Simulation summary

[r2SCAN+U] MgMn3O7 (R-3), at 600 K: ω at 50% κph accumulation (100 nm grains) = 93 cm^-1, ω at 90% κph accumulation (100 nm grains) = 245 cm^-1
[HSE] Si2ON2 (Cmc21, no. 36), substitutional Mn on the Si site (remark: further charges may be stable): 0–0 transition energy for hole capture starting from charge state -2 = 3.78 eV, Franck–Condon relaxation energy on hole trapping by the -2 charge state = 1.04 eV, average phonon energy for hole capture in charge state -2 = 94 meV, lower-bound estimate of the Huang–Rhys parameter S for hole trapping in charge state -2 = 11.1, classical NMP hole-capture barrier (initial charge state -2) = 1.81 eV, vertical emission energy for radiative hole capture by the -2 state = 2.74 eV
[OFR2] Ba2Pt4GeSb3 (P-4m2): DOS within ~0.4 eV of EF = 0.503 states/eV per atom
[r²SCAN] La3Si2O8Cl (C2/c, no. 15): average partial charge on lanthanum by Bader partitioning = 2.25 e, average partial charge on silicon by Bader partitioning = 3.29 e, average partial charge on oxygen by Bader partitioning = -1.57 e, average partial charge on chlorine by Bader partitioning = -0.75 e
[r²SCAN] Sc8RhAg2 (C2/m, no. 12): formation energy from the elements = -0.30 eV/atom
[r²SCAN] ZnWN2 (P63mc), (10-11) surface, ending in W over Zn: electron work function = 4.11 eV
[r²SCAN] Ca3(BO3)P (P63/mmc, no. 194): u_rms,∥c(Ca, 298 K) = 0.087 angstrom, square root of the mean-square displacement (MSD) of Ca along an axis normal to c at 298 K = 0.089 angstrom, u_rms,∥c(B, 298 K) = 0.089 angstrom, square root of the mean-square displacement (MSD) of B along an axis normal to c at 298 K = 0.067 angstrom, u_rms,∥c(P, 298 K) = 0.082 angstrom, square root of the mean-square displacement (MSD) of P along an axis normal to c at 298 K = 0.100 angstrom
[r2SCAN+rVV10 with HSE06 band edges] β-PbO (Pbcm, no. 57), substitutional N on the O site, at the defect's most favorable μ limit: formation energy E_f of the defect with charge +2 for a Fermi level at the top of the valence band = 1.05 eV, formation energy E_f of the defect with charge 0 for a Fermi level at the top of the valence band = 3.11 eV, formation energy E_f of the defect with charge -1 for a Fermi level at the top of the valence band = 4.24 eV